formula	symmetry	theory	remark	result
V4MnO5	#12	r2SCAN+U	-	unit cell volume (20 atoms) 204.0 Å³
ordered Ta0.5Nb0.5Co2In	#123	r2SCAN	-	unit cell volume 115.3 Å³; number of atoms in the cell 8
AlCo2Ta	#123	r2SCAN	-	unit cell volume (4 atoms) 50.26 Å³
cobalt phosphoselenide (CoPSe)	#198	r2SCAN	-	unit cell volume 174.0 Å³; number of formula units Z 4
Mn4SiTe2	#139	r2SCAN+rVV10	-	unit cell volume 322.8 Å³; number of formula units Z 2
Au3Ti2	#129	HSE06	-	unit cell volume 168.1 Å³; number of atoms in the cell 10; volume per atom 16.81 Å³
InB2As3	#42	LDA	-	unit cell volume (Z = 4) 479.1 Å³
Zr3S4Se2	#12	r2SCAN+D3(BJ)	-	unit cell volume 428.9 Å³; number of atoms in the cell 18
Ba2AgPd3Zn4	C222	SevenNet-0 (machine-learned potential)	-	unit cell volume (20 atoms) 452.7 Å³
Al4InRhSc	#123	MS0	-	unit cell volume (Z = 1) 124.7 Å³; volume per atom 17.82 Å³
Ba2Zn2O2SeTe	P3m1	PBEsol	-	unit cell volume 189.4 Å³; number of atoms in the cell 8
VNbO4	C2/m	PBEsol	-	unit cell volume 297.8 Å³; number of formula units Z 4
AuLa	#63	r2SCAN	-	unit cell volume (8 atoms) 221.4 Å³
MgCdZn4Se4STe	P1	PET-OMAD-S+D3(BJ) (machine-learned potential)	-	unit cell volume 281.1 Å³; number of atoms in the cell 12
CaNi3Al2	P6/mmm	HSE06	-	unit cell volume (6 atoms) 90.00 Å³
CeIr2Al	R-3m	r2SCAN	-	unit cell volume (hexagonal axes) 634.3 Å³; number of atoms in the cell 36
Tl3BiNp2S6	C2/m	r2SCAN+rVV10	-	unit cell volume 650.6 Å³; number of atoms in the cell 24
L10 iron palladium	-	r2SCAN	-	unit cell volume (2 atoms) 27.38 Å³
GaY2LaO6	#47	r2SCAN	-	unit cell volume 146.7 Å³; number of formula units Z 1; volume per atom 14.67 Å³
ScBaTe3	#12	r2SCAN	doubtful: it relaxed to a cell whose proportions differ from the given one's by over 8%	unit cell volume (20 atoms) 766.7 Å³
TaCoAgAl	F-43m	r2SCAN	-	unit cell volume 236.4 Å³; number of atoms in the cell 16
MoYO3	#62	r2SCAN	-	unit cell volume (Z = 4) 242.8 Å³; volume per atom 12.14 Å³
TlMnF3	Pm-3m	r2SCAN	-	unit cell volume 75.70 Å³; number of atoms in the cell 5
PtMo2C	#164	PET-OMAD-S (machine-learned potential)	-	unit cell volume (Z = 1) 51.15 Å³
RbCoF3	Cmcm	r2SCAN+U	-	unit cell volume 875.4 Å³; number of formula units Z 12
PtBa2O2	#139	HSE06	-	unit cell volume 202.2 Å³; number of atoms in the cell 10
Li4MnCo3O8	P2/m	PET-OMat-S (machine-learned potential)	-	unit cell volume 136.8 Å³; number of atoms in the cell 16; volume per atom 8.548 Å³
ReTaS3Se	#156	HSE06+D3(BJ)	-	unit cell volume 108.0 Å³; number of atoms in the cell 6
PbSnGe2	#160	PBE	-	unit cell volume (hexagonal axes, 12 atoms) 378.0 Å³
ordered Cd0.5Zn0.5Si2O5	#38	r2SCAN	-	unit cell volume (32 atoms) 321.5 Å³; volume per atom 10.05 Å³
ordered Mg0.75Zn0.25S0.75Se0.25	#25	PBEsol	-	unit cell volume 179.7 Å³; number of atoms in the cell 8
PdSr6Ba2	#225	r2SCAN	-	unit cell volume 1903 Å³; number of formula units Z 4